Within r2SCAN+rVV10 with HSE06 band edges, the V_Mg defect in ordered Mg0.5Cd0.5Te (space group P-4m2, tetragonal) (in the growth that favours it most) (remark: further charges may be stable) is found to have a formation energy with Fermi level in mid gap of 1.38 eV. a (10-2)-oriented RbV3O8 surface (space group P2_1/m, monoclinic) was studied in r²SCAN, where its surface energy equals 0.30 J/m². CsBa2(N3)5 (space group Pnma, orthorhombic) was studied in r²SCAN, where its computed least direct gap equals 4.35 eV. C5H6LiN3O3 (space group P2_1/c, monoclinic) was studied in r2SCAN+rVV10 shifted to the HSE06 gap, where its refractive index at 589 nm (along b) equals 1.62, its refractive index at 589 nm (at 43° from a) equals 1.94 and its refractive index at 589 nm (at 27° from c) equals 2.03. ordered CdSe0.5S0.5 (space group P3m1, trigonal) was studied in r2SCAN+rVV10 and r2SCAN (remark: signs depend on the cell's orientation), where its piezoelectric stress coefficient (e15) equals 0.18 C/m², its piezoelectric stress coefficient (e22) equals -0.03 C/m², its piezoelectric stress coefficient (e31) equals 0.21 C/m² and its piezoelectric stress coefficient (e33) equals -0.42 C/m². Within r²SCAN, V3GaC2 (space group P6_3/mmc, hexagonal) is found to have a vibrational free energy (50 K) of 71 meV/atom, a vibrational free energy (100 K) of 70 meV/atom, a vibrational free energy (200 K) of 63 meV/atom, a vibrational free energy (298 K) of 48 meV/atom, a vibrational free energy (600 K) of -31 meV/atom and a vibrational free energy (1000 K) of -192 meV/atom. Within r²SCAN, Zn(OH)F (space group Pnma, orthorhombic) (at 300 K) is found to have a median speed (heat carriers) of 2.6 km/s and a median lifetime (heat carriers) of 5.0 ps. Within HSE, La2CeAlBr3 (space group P4/mmm, tetragonal) is found to have a computed band gap of 0.00 eV.